{"compound": "CaB5O8(OH)·H2O", "space_group": "P21/c", "method": "r2SCAN+rVV10", "unit cell volume [Å³]": 715.2, "number of formula units Z": 4}
{"compound": "Zn₂Pb₃Se₂Te₃", "space_group": "Cm", "method": "MACE-MPA-0 (machine-learned potential)", "volume of the conventional unit cell [Å³]": 682.3, "number of atoms in the cell": 20}